| compound | space group | theory | result |
|---|---|---|---|
| lacunar spinel GaMo$_{4}$S$_{8}$ | F$\bar{4}$3m | HSE06 | calculated minimum direct energy gap 1.08 eV |
| CaGaMg | Pmmn | r2SCAN | DOS(E$_{F}$) 0.41 per eV per atom |
| SeZr$_{3}$ | P4$_{2}$/n | r2SCAN | r2SCAN full-QHA average linear CTE at 300 K 9.7 ×10⁻⁶ K⁻¹; percentage of the positive CTE contribution offset by negative-Grüneisen modes at 300 K (r2SCAN) 0.00 % |
| Pn-3m Ag2O(110) on Fd-3m Ge(110) | - | r2SCAN+rVV10 | work of separation (WoS) 2.16 J/m^2; minimum interfacial distance 1.79 Å; interface dipole potential -0.115 eV |